When Ni$_6$Ga$_4$AlIn [I4/mmm, #139] is calculated with GGA-PBEsol, the lowest zone-center optical phonon frequency (negative if imaginary) is 60.23 cm^-1.
We ran r2SCAN meta-GGA on Al$_2$GaSb$_3$ [R3, #146] and found that its lowest zone-center optical phonon frequency (negative if imaginary) is 48.26 cm^-1.
We ran r2SCAN meta-GGA on BaPdCdGa [R3m, #160] and found that its lowest zone-center optical phonon frequency (negative if imaginary) is 62.35 cm^-1.
When Sr3P2 [P-3m1] is calculated with GGA-PBEsol, the lowest zone-center optical phonon frequency (negative if imaginary) is 106.4 cm^-1.
We ran DFT-LDA on CuYSn [P63mc] and found that its lowest zone-center optical phonon frequency (negative if imaginary) is 104.3 cm^-1.
When ScAl3C3 [P63/mmc] is calculated with GGA-PBEsol, the lowest zone-center optical phonon frequency (negative if imaginary) is 69.55 cm^-1.
We ran r2SCAN meta-GGA on InGa$_2$AlSb$_4$ [C2/m, #12] and found that its lowest zone-center optical phonon frequency (negative if imaginary) is 38.38 cm^-1.
When MgZn$_4$Se$_2$Te$_3$ [R3m, #160] is calculated with PET-OMat-S (machine-learned potential), the lowest zone-center optical phonon frequency (negative if imaginary) is 28.03 cm^-1.